Simulation summary

Calculations on WVCN (space group P3m1, #156) (+0.8% uniaxial strain along [11-20]) with PBEsol+DMFT yield an electronic specific heat coefficient of 1.856 mJ/(mol K²).

With r2SCAN+rVV10, we obtain for the barium lanthanum indium selenide Ba3LaInSe6 (space group R-3c, #167) a S_vib(50 K) of 76 J/(mol K), a S_vib(100 K) of 201 J/(mol K), a S_vib(200 K) of 371 J/(mol K), a S_vib(298 K) of 476 J/(mol K), a S_vib(600 K) of 666 J/(mol K) and a S_vib(1000 K) of 804 J/(mol K).

Calculations on tetragonal Nb4N3 with PBEsol+DMFT yield an electronic specific heat coefficient of 7.714 mJ/(mol K²).

With r2SCAN+rVV10, we obtain for AuAsS (space group Pca2_1, #29) a S_vib(50 K) of 15.9 J/(mol K), a S_vib(100 K) of 39.0 J/(mol K), a S_vib(200 K) of 76.5 J/(mol K), a S_vib(298 K) of 103.2 J/(mol K), a S_vib(600 K) of 153.0 J/(mol K) and a S_vib(1000 K) of 190.8 J/(mol K).

Calculations on HfZrP2 (space group P63mc) with r²SCAN yield a convex hull distance ΔE_hull of 0.0 meV per atom, a cohesive energy of 6.21 eV per atom, a total DOS at the Fermi energy of 0.29 per eV per atom, a band value of the electronic specific heat coefficient of 2.72 mJ/(mol K²), a mass per unit volume of 7.51 g/cm^3 and a heat of formation with spin-orbit effects included of -1.500 eV per atom.

With GGA-PBEsol, we obtain for Sr6N2BiSb (space group Fm-3m, #225) an average linear thermal expansion coefficient at 300 K of 13.29 10⁻⁶/K, a Grüneisen constant γ at 300 K of 1.372, a constant-pressure heat capacity (Cp) at 300 K of 239.8 J/(mol K) and a 298.15 K entropy of 397.0 J/(mol K).

With r2SCAN+rVV10, we obtain for the lithium thallium neptunium telluride LiTl4Np3Te8 (space group R-3m, #166) a convex hull distance ΔE_hull of 48 meV per atom, a cohesive energy of 3.73 eV per atom, a total DOS at the Fermi energy of 0.46 per eV per atom, a band value of the electronic specific heat coefficient of 17.3 mJ/(mol K²), a mass per unit volume of 7.79 g/cm^3 and a heat of formation with spin-orbit effects included of -0.822 eV per atom.

Calculations on amorphous Zr57Hf43 oxide with r2SCAN+rVV10 (remark: a learned potential made the glass) yield a S_vib(300 K) of 2.35 k_B per atom and an energy of zero-point motion of 67.8 meV per atom.